CsAg4Cl7 (Immm) by r2SCAN+rVV10 -> RMS atomic displacement (Cs, a axis, 298 K) 0.167 Å, u$_{rms}$(Cs) along b at 298 K 0.189 Å, r.m.s. amplitude of thermal vibration of Cs along the c-axis at T = 298 K 0.172 Å, RMS atomic displacement (Ag, a axis, 298 K) 0.142 Å, u$_{rms}$(Ag) along b at 298 K 0.156 Å, r.m.s. amplitude of thermal vibration of Ag along the c-axis at T = 298 K 0.134 Å
Na2SO3 (P-3) by DFT (r2SCAN) -> r.m.s. amplitude of thermal vibration of Na along the c-axis at T = 298 K 0.138 Å, square root of the mean-square displacement (MSD) of Na along an axis normal to c at 298 K 0.137 Å, r.m.s. amplitude of thermal vibration of S along the c-axis at T = 298 K 0.100 Å, square root of the mean-square displacement (MSD) of S along an axis normal to c at 298 K 0.101 Å, r.m.s. amplitude of thermal vibration of O along the c-axis at T = 298 K 0.166 Å, square root of the mean-square displacement (MSD) of O along an axis normal to c at 298 K 0.130 Å
hexagonal bismuth tellurochloride (P6$_3$mc, No. 186) by r2SCAN+rVV10 -> r.m.s. amplitude of thermal vibration of Bi along the c-axis at T = 298 K 0.158 Å, square root of the mean-square displacement (MSD) of Bi along an axis normal to c at 298 K 0.107 Å, r.m.s. amplitude of thermal vibration of Te along the c-axis at T = 298 K 0.137 Å, square root of the mean-square displacement (MSD) of Te along an axis normal to c at 298 K 0.110 Å, r.m.s. amplitude of thermal vibration of Cl along the c-axis at T = 298 K 0.143 Å, square root of the mean-square displacement (MSD) of Cl along an axis normal to c at 298 K 0.141 Å
rhombohedral MgZnMn$_2$O$_6$ (R3, No. 146) by r2SCAN+U -> r.m.s. amplitude of thermal vibration of Mg along the c-axis at T = 298 K 0.071 Å, square root of the mean-square displacement (MSD) of Mg along an axis normal to c at 298 K 0.070 Å, r.m.s. amplitude of thermal vibration of Zn along the c-axis at T = 298 K 0.084 Å, square root of the mean-square displacement (MSD) of Zn along an axis normal to c at 298 K 0.071 Å, r.m.s. amplitude of thermal vibration of Mn along the c-axis at T = 298 K 0.058 Å, square root of the mean-square displacement (MSD) of Mn along an axis normal to c at 298 K 0.053 Å
Cd3BeO4 (Pmn21) by DFT (r2SCAN) -> RMS atomic displacement (Cd, a axis, 298 K) 0.104 Å, u$_{rms}$(Cd) along b at 298 K 0.101 Å, r.m.s. amplitude of thermal vibration of Cd along the c-axis at T = 298 K 0.110 Å, RMS atomic displacement (Be, a axis, 298 K) 0.090 Å, u$_{rms}$(Be) along b at 298 K 0.088 Å, r.m.s. amplitude of thermal vibration of Be along the c-axis at T = 298 K 0.090 Å
monoclinic ScSbO$_4$ (P2$_1$/c, No. 14) by DFT (r2SCAN) -> RMS atomic displacement (Sc, a axis, 298 K) 0.067 Å, u$_{rms}$(Sc) along b at 298 K 0.072 Å, r.m.s. amplitude of thermal vibration of Sc along the c-axis at T = 298 K 0.068 Å, RMS atomic displacement (Sb, a axis, 298 K) 0.051 Å, u$_{rms}$(Sb) along b at 298 K 0.052 Å, r.m.s. amplitude of thermal vibration of Sb along the c-axis at T = 298 K 0.050 Å
ZnIn4P4S (R3m) by r2SCAN+rVV10 -> r.m.s. amplitude of thermal vibration of Zn along the c-axis at T = 298 K 0.100 Å, square root of the mean-square displacement (MSD) of Zn along an axis normal to c at 298 K 0.132 Å, r.m.s. amplitude of thermal vibration of In along the c-axis at T = 298 K 0.104 Å, square root of the mean-square displacement (MSD) of In along an axis normal to c at 298 K 0.101 Å, r.m.s. amplitude of thermal vibration of P along the c-axis at T = 298 K 0.096 Å, square root of the mean-square displacement (MSD) of P along an axis normal to c at 298 K 0.096 Å
orthorhombic Sc$_4$BiS$_2$ (Cmcm, No. 63) by DFT (r2SCAN) -> RMS atomic displacement (S, a axis, 298 K) 0.078 Å, u$_{rms}$(S) along b at 298 K 0.080 Å, r.m.s. amplitude of thermal vibration of S along the c-axis at T = 298 K 0.079 Å
KInBr3 (P-3) by r2SCAN+rVV10 -> r.m.s. amplitude of thermal vibration of K along the c-axis at T = 298 K 0.238 Å, square root of the mean-square displacement (MSD) of K along an axis normal to c at 298 K 0.189 Å, r.m.s. amplitude of thermal vibration of In along the c-axis at T = 298 K 0.130 Å, square root of the mean-square displacement (MSD) of In along an axis normal to c at 298 K 0.168 Å, r.m.s. amplitude of thermal vibration of Br along the c-axis at T = 298 K 0.182 Å, square root of the mean-square displacement (MSD) of Br along an axis normal to c at 298 K 0.174 Å
tetragonal DyBi$_2$O$_4$I (P4/mmm, No. 123) by DFT (r2SCAN) -> r.m.s. amplitude of thermal vibration of I along the c-axis at T = 298 K 0.131 Å, square root of the mean-square displacement (MSD) of I along an axis normal to c at 298 K 0.106 Å
orthorhombic EuIrGe$_2$ (Cmcm, No. 63) by DFT (r2SCAN) -> RMS atomic displacement (Ge, a axis, 298 K) 0.114 Å, u$_{rms}$(Ge) along b at 298 K 0.088 Å, r.m.s. amplitude of thermal vibration of Ge along the c-axis at T = 298 K 0.092 Å
BaTh(PO4)2 (C2/c) by DFT (r2SCAN) -> RMS atomic displacement (Ba, a axis, 298 K) 0.093 Å, u$_{rms}$(Ba) along b at 298 K 0.127 Å, r.m.s. amplitude of thermal vibration of Ba along the c-axis at T = 298 K 0.131 Å, RMS atomic displacement (Th, a axis, 298 K) 0.080 Å, u$_{rms}$(Th) along b at 298 K 0.078 Å, r.m.s. amplitude of thermal vibration of Th along the c-axis at T = 298 K 0.091 Å
olivine-type Tm$_2$ZnS$_4$ by DFT (r2SCAN) -> RMS atomic displacement (S, a axis, 298 K) 0.094 Å, u$_{rms}$(S) along b at 298 K 0.095 Å, r.m.s. amplitude of thermal vibration of S along the c-axis at T = 298 K 0.092 Å
orthorhombic SrPd (Cmcm, No. 63) by DFT (r2SCAN) -> RMS atomic displacement (Sr, a axis, 298 K) 0.110 Å, u$_{rms}$(Sr) along b at 298 K 0.109 Å, r.m.s. amplitude of thermal vibration of Sr along the c-axis at T = 298 K 0.114 Å, RMS atomic displacement (Pd, a axis, 298 K) 0.123 Å, u$_{rms}$(Pd) along b at 298 K 0.127 Å, r.m.s. amplitude of thermal vibration of Pd along the c-axis at T = 298 K 0.113 Å
keithconnite (Pd$_{20}$Te$_7$) by DFT (r2SCAN) -> r.m.s. amplitude of thermal vibration of Pd along the c-axis at T = 298 K 0.124 Å, square root of the mean-square displacement (MSD) of Pd along an axis normal to c at 298 K 0.120 Å, r.m.s. amplitude of thermal vibration of Te along the c-axis at T = 298 K 0.094 Å, square root of the mean-square displacement (MSD) of Te along an axis normal to c at 298 K 0.100 Å
orthorhombic Hg$_2$GeO$_4$ (Fddd, No. 70) by r2SCAN+rVV10 -> RMS atomic displacement (Hg, a axis, 298 K) 0.107 Å, u$_{rms}$(Hg) along b at 298 K 0.124 Å, r.m.s. amplitude of thermal vibration of Hg along the c-axis at T = 298 K 0.087 Å, RMS atomic displacement (Ge, a axis, 298 K) 0.093 Å, u$_{rms}$(Ge) along b at 298 K 0.101 Å, r.m.s. amplitude of thermal vibration of Ge along the c-axis at T = 298 K 0.080 Å
orthorhombic AlCrSe$_3$ (Pnma, No. 62) by DFT (r2SCAN) -> RMS atomic displacement (Al, a axis, 298 K) 0.110 Å, u$_{rms}$(Al) along b at 298 K 0.095 Å, r.m.s. amplitude of thermal vibration of Al along the c-axis at T = 298 K 0.106 Å, RMS atomic displacement (Cr, a axis, 298 K) 0.096 Å, u$_{rms}$(Cr) along b at 298 K 0.084 Å, r.m.s. amplitude of thermal vibration of Cr along the c-axis at T = 298 K 0.091 Å